Computed values

compound  symmetry  system  theory  remark  result
Ba2AgO4  I4/mmm, no. 139  -  hybrid DFT (HSE06)  -  calculated band gap E_g 0.0 eV
Y3IrO6  R-3, no. 148  T = 600 K  DFT (r2SCAN)  -  intragranular κ_lat along the a axis (grain size 100 nm) 3.4 W/(m·K); lattice thermal conductivity along the b axis within a single 100 nm grain 3.4 W/(m·K); lattice thermal conductivity along the c axis within a single 100 nm grain 2.5 W/(m·K)
Rb3Pm3PaS8  R-3m, no. 166  -  r²SCAN+rVV10  -  enthalpy of formation -2.1 eV atom⁻¹
Y2Ru3Pd  R-3m, no. 166  -  DFT (r2SCAN)  -  C11 257 GPa; C12 169 GPa; C13 102 GPa; C33 243 GPa; C44 62.8 GPa; C14 14.2 GPa
Rb2RhSe2  Immm, no. 71  -  r²SCAN+rVV10  -  energy above the convex hull 52 meV atom⁻¹; atomisation energy per atom 3.48 eV atom⁻¹; ρ 4.99 g/cm³
K2Li2TiSe4  C2/m, no. 12  -  HSE12  without LO-TO splitting  highest-frequency Γ mode without LO–TO splitting 447 cm-1
MgZn5SSe5  Cm, no. 8  Li-for-Zn substitution (Li_Zn) (site 1 of 5), 1-in-15 replacement  hybrid DFT (HSE06)  doubtful: a missing or small moment may come from starting with too little spin, or none  calculated widest DOS gap near the Fermi level E_F 2.593 eV; calculated HOMO-LUMO energy gap ΔE_HL 0.000 eV
Rh2AuZn3  P4/mmm  -  DFT (r2SCAN)  -  K_0 171 GPa
FeRuSb6  C2/m, no. 12  -  r²SCAN+rVV10  -  Fe 3d PDOS at E_F (states/eV/Fe atom) 0.26; Ru 4d PDOS at E_F (states/eV/Ru atom) 0.19; Sb 5s PDOS at E_F (states/eV/Sb atom) 0.007; Sb 5p PDOS at E_F (states/eV/Sb atom) 0.14
Ca5Ga2As6  Pbam, no. 55  S-for-As substitution (S_As), Wyckoff position 4h (0.16, 0.1, 0.5)  r²SCAN with HSE06 band edges  further charges may be stable  E(+1/-1) - E_VBM 0.52 eV; E_CBM - E(+1/-1) 0.18 eV
As3Se2  R-3m, no. 166  -  isotropic Eliashberg theory in PBEsol  -  superconducting critical temperature T_c from the isotropic Eliashberg equations 1.5 K
ordered Sn0.5Ge0.5Te  R3m, no. 160  valence-band holes  HSE06 + SOC  -  S (900 K, doping 1e+18 cm⁻³) -91 μV/K; S (900 K, doping 1e+19 cm⁻³) -70 μV/K; S (900 K, doping 1e+20 cm⁻³) 84 μV/K
Ca2ZnCrN4  Pmn21, no. 31  -  DFT (r2SCAN)  -  first-neighbor distance r(Cr–N) 1.72 angstrom; first-neighbor distance r(Zn–N) 2.00 angstrom; first-neighbor distance r(Ca–N) 2.35 angstrom
Y6Mg2C  C2/m  -  DFT (r2SCAN)  -  reflectance at 450 nm 36 %; reflectance at 550 nm 47 %; reflectance at 633 nm 48 %; reflectance at 650 nm 48 %
RbYVBr6  P-31c  -  r²SCAN+U+rVV10  -  energy above the convex hull 36 meV atom⁻¹; ρ 3.68 g/cm³
FeCoB  Fmmm, no. 69  -  DFT (PBEsol)  -  enthalpy of formation -0.3 eV atom⁻¹
Ba2Au3ZnBi4  P-4m2, no. 115  -  r²SCAN+rVV10  -  V/N 28 Å³ per atom
LiGe  I41/a, no. 88  -  HSE06 + SOC  -  intrinsic thermopower at 300 K -6 μV/K; intrinsic thermopower at 600 K -6 μV/K; intrinsic thermopower at 900 K -1 μV/K
Rb2AuH  Cmcm, no. 63  -  r²SCAN+rVV10  -  first-neighbor distance r(Rb–H) 2.87 angstrom; closest Au–Au contact distance 2.88 angstrom
YRhF6  R-3, no. 148  -  DFT (r2SCAN)  without LO-TO splitting  highest-frequency Γ mode without LO–TO splitting 608 cm-1
Y4As3Se  I4/mmm, no. 139  -  DFT (r2SCAN)  -  Y 4d PDOS at E_F (states/eV/Y atom) 0.34; As 4s PDOS at E_F (states/eV/As atom) 0.002; As 4p PDOS at E_F (states/eV/As atom) 0.066; Se 4p PDOS at E_F (states/eV/Se atom) 0.043
C16H22Br6F2As2Sn  P-1, no. 2  -  rVV10  -  V/N 14 Å³ per atom
Ca3AlP3  Cmce, no. 64  -  DFT (r2SCAN)  -  energy above the convex hull 23 meV atom⁻¹; atomisation energy per atom 4.11 eV atom⁻¹; ρ 2.44 g/cm³
YTi(PO4)2  C2, no. 5  -  r²SCAN+U  -  ratio of bulk modulus to shear modulus 1.51; speed of sound (longitudinal) 6.16 km s⁻¹; transverse acoustic velocity 3.66 km s⁻¹; average sound speed v_avg 4.05 km s⁻¹; Debye temperature θ_D 526 K; κ_min 1.4 W/(m·K)
RbK3Zn2H8  P-3m1  -  r²SCAN shifted to the HSE06 gap  -  n(0) 1.65; electronic part of the relative permittivity (ε_el) 2.72; real refractive index (589 nm) 1.69; zero-frequency electronic birefringence Δn(0) 0.023; 589 nm birefringence 0.032; Abbe number V_d 22
LaPdSi2  Cmcm, no. 63  -  DFT (r2SCAN)  -  calculated band gap E_g 0.0 eV
Y2MgCu2  P4/mbm, no. 127  -  DFT (r2SCAN)  -  ω_max 217 cm-1; ⟨ω_ph⟩ 133 cm-1; Debye temperature from the mean lattice vibrational frequency 255 K; maximum phonon gap 0 cm-1; E_ZPE 24.7 meV atom⁻¹; isochoric specific heat capacity (298 K) 0.365 J/g·K
Ba2Rh2Ga3  P21/c, no. 14  -  DFT (r2SCAN)  -  number of electrons in occupied 5p states per Ba atom 5.9; occupied Ba 5p band center relative to the Fermi level -13.98 eV; number of electrons in occupied 4d states per Rh atom 8.5; occupied Rh 4d band center relative to the Fermi level -2.51 eV; number of electrons in occupied 4s states per Ga atom 1.4; occupied Ga 4s band center relative to the Fermi level -6.26 eV
Al0.84Si0.16O1.58 glass  -  -  r²SCAN+rVV10  a learned potential made the glass; this method failed its lab check; its conductivities tend to be low  thermal conductivity (Allen-Feldman, 300 K) 1.36 W/(m·K); thermal diffusivity at 300 K 0.584 mm²/s
Sc2VCo3  P63/mmc, no. 194  -  DFT (r2SCAN)  -  volume-specific absorption cross-section σ_abs/V of a small sphere in H₂O (400–700 nm) 10 μm²/μm³; volume-specific absorption cross-section σ_abs/V of a small sphere in H₂O (700–1350 nm) 4.2 μm²/μm³
SrCu4Al4  I4/m  -  DFT (r2SCAN)  -  volume-specific absorption cross-section σ_abs/V of a small sphere in H₂O (400–700 nm) 13 μm²/μm³; volume-specific absorption cross-section σ_abs/V of a small sphere in H₂O (700–1350 nm) 3.3 μm²/μm³
BaAg2RuCl8  P-1, no. 2  -  r²SCAN+rVV10 shifted to the HSE06 gap  -  calculated absorption threshold measured from the band-gap energy 0.02 eV; direct absorption onset at α = 10 μm⁻¹ 1.00 eV; coefficient of direct absorption for 589 nm light 13 per μm; theoretical maximum power conversion efficiency of a 0.5 μm thick solar cell from direct absorption 28.9 %